Calculated properties

H in an interstitial position (H_i) in CuGaSeS (space group I212121, #24) (at the chemical potential limit most favorable to the defect) was studied in r2SCAN with HSE06 band edges, where its defect formation energy at mid-gap equals 1.89 eV.
Within r2SCAN meta-GGA, ZrTiB4 (space group Immm) is found to have a B–B nearest-neighbor distance of 1.79 Å, a nearest-neighbour bond length d(Ti–B) of 2.46 Å and a nearest-neighbour bond length d(Zr–B) of 2.46 Å.
Within r2SCAN+U, Fe3(PO4)2(OH)2 (space group P21/c, #14) is found to have a u_rms(P) along a at 298 K of 0.062 Å, a u_rms(P) along b at 298 K of 0.066 Å, a r.m.s. amplitude of thermal vibration of P along the c-axis at T = 298 K of 0.071 Å, a u_rms(O) along a at 298 K of 0.087 Å, a u_rms(O) along b at 298 K of 0.095 Å and a r.m.s. amplitude of thermal vibration of O along the c-axis at T = 298 K of 0.099 Å.
Within r2SCAN meta-GGA, intermetallic Zr2MoPd (space group P4/mmm, #123) is found to have a reflectivity for light of wavelength 450 nm of 59 %, a reflectivity for light of wavelength 550 nm of 59 %, a reflectivity for light of wavelength 633 nm of 56 % and a reflectivity for light of wavelength 650 nm of 57 %.